First-principles data

We ran r²SCAN, static, by perturbation theory on NaTl2F3 (R3m) and found that its static powder SHG coefficient is 4.61 pm/V and its max. static d_eff (all polarizations parallel) is 6.56 pm/V.
When NH4BF4 (F-43m) is calculated with r²SCAN, static, by perturbation theory, the static powder SHG coefficient is 0.19 pm/V and the max. static d_eff (all polarizations parallel) is 0.25 pm/V.
We ran r²SCAN, static, by perturbation theory on Sr2Pb2BrCl7 (Pm) and found that its static powder SHG coefficient is 2.92 pm/V and its max. static d_eff (all polarizations parallel) is 4.29 pm/V.
We ran r²SCAN, static, by perturbation theory on Pb3Sn(CO3)4 (R3m) and found that its static powder SHG coefficient is 5.79 pm/V and its zero-frequency NLO coefficient d for co-polarized fields, maximized over direction is 8.76 pm/V.
We ran r²SCAN, static, by perturbation theory on the barium aluminum hydride BaAlH5 (P2_1) and found that its static powder SHG coefficient is 2.31 pm/V and its zero-frequency NLO coefficient d for co-polarized fields, maximized over direction is 3.65 pm/V.
We ran r²SCAN, static, by perturbation theory on MgZnPI (Pna2_1) and found that its static powder SHG coefficient is 4.99 pm/V and its zero-frequency NLO coefficient d for co-polarized fields, maximized over direction is 7.47 pm/V.